Calculations on Ga₃Sn₂ (space group R-3m, no. 166) with r2SCAN yield a 400–700 nm absorption cross section per volume of a sphere in water in the small-particle limit of 3.2 μm²/μm³ and a 700–1350 nm absorption cross section per volume of a sphere in water in the small-particle limit of 1.1 μm²/μm³.